Computed values

Q: What does HSE06+D3 give for an atomically thin sheet of Sc2S2BrI [Pmm2, No. 25] (1 layer)?
A: The cleavage energy is 0.15 J/m2.

Q: What does r²SCAN+rVV10 give for a sheet of WSnS2Se2 [Cm] (2 layers)?
A: The cleavage energy is 0.36 J/m2.